Computed values

1. monoclinic Bi5S7 (space group No. 12): SG4 density of states within about 0.4 eV of the Fermi energy 0.299 states/eV per atom
2. monoclinic Sr2AcNbO6 (space group No. 14): r2SCAN Ac 6d electron count per atom (filled states) 1.2, centroid of the occupied Ac 6d PDOS (E_VBM = 0) -2.20 eV, Ac 5f electron count per atom (filled states) 0.5, centroid of the occupied Ac 5f PDOS (E_VBM = 0) -1.57 eV, Nb 4d electron count per atom (filled states) 2.5, centroid of the occupied Nb 4d PDOS (E_VBM = 0) -3.15 eV
3. Mg4Sn3GeAs8 (space group P1), -1% uniaxial strain along [001]: LC-ωPBE calculated bandgap 5.89 eV
4. triclinic LaY17Bi6O36(100) surface (space group No. 1): r2SCAN surface formation energy 0.99 J/m2
5. YSc3Ag2 (space group Pmc21): r2SCAN principal EFG component Vzz at the Y site -2.17 ×10²¹ V/m², Y-site field-gradient asymmetry parameter 0.27
6. tetragonal Sc4RuPd (space group No. 123): r2SCAN density of states at the Fermi energy 0.80 per eV per atom
7. monoclinic ordered Ca3SbAs0.5P0.5 (space group No. 14), vacancy on the P sublattice: r2SCAN+rVV10 with HSE06 band edges (remark: further charges may be stable) emission FWHM at room temperature for electron capture in charge state +2 0.33 eV
8. cubic ScRh2 (space group No. 227): r2SCAN plasma frequency 3.54 eV, rms Fermi velocity ⟨v_F²⟩^(1/2) 3.73 ×10⁵ m/s, ρ0λ product 15.8 ×10⁻¹⁶ Ω m²